Simulation summary

Crystal & Space group & Method & Result \\
\hline
HfBaSe$_3$ & P-1 & r2SCAN & unit cell volume 291.5 Å³; number of atoms in the cell 10; volume per atom 29.15 Å³ \\
Al$_3$Ir & P6$_3$/mmc & PBE & unit cell volume (Z = 2) 124.8 Å³; volume per atom 15.60 Å³ \\
gamma-U & - & HSE06 & unit-cell volume 38.69 Å³; number of atoms in the cell 2 \\
Pd2CuIn3 & P4/mmm & HSEsol & volume of the conventional unit cell 100.5 Å³; number of atoms in the cell 6 \\
GaY$_6$ScN$_8$ & P3m1 & LDA & volume of the conventional unit cell 244.4 Å³; number of formula units Z 1; volume per atom 15.28 Å³ \\
MgCd2Zn2Te5 & Imm2 & PBEsol & unit cell volume (20 atoms) 628.1 Å³ \\
CaSrCs$_2$Cl$_6$ & Fm-3m & r2SCAN & volume of the conventional unit cell 1358 Å³; number of formula units Z 4 \\
Ga$_2$Sr$_3$O$_6$ & R-3c & HSE06 & volume of the unit cell (hexagonal axes) 3200 Å³; number of formula units Z 18; volume per atom 16.16 Å³ \\
Zr2Re2STe7 & P3m1 & rVV10 & volume of the conventional unit cell 337.4 Å³; number of formula units Z 1 \\
Sn3N4 & I-43d & PBEsol & unit cell volume 409.8 Å³; number of formula units Z 4 \\
ZnAuLa & Pnma & r2SCAN & cell volume 274.7 Å³; number of atoms in the cell 12 \\
Zn$_{12}$Mg$_3$SrSe$_{16}$ & I-4m2 & r2SCANh & conventional cell volume 1555 Å³; number of atoms in the cell 64 \\